Q: What does vdW-DF-cx give for tetragonal SrC₂ (I4/mmm)?
A: The unit cell volume (6 atoms) is 112.9 Å³ and the volume per atom is 18.81 Å³.

Q: What does r²SCAN give for Ca₂Pd₁₀H (Cmm2)?
A: The conventional cell volume is 438.1 Å³ and the number of formula units Z is 2.

Task: estimate the PBEsol result for Ta₂VNb₃C₆ (C2/m).
Answer: conventional cell volume 256.2 Å³ and number of formula units Z 2

Task: estimate the r²SCAN result for Pt₃AuB (C2/m).
Answer: unit cell volume 290.8 Å³ and number of atoms in the cell 20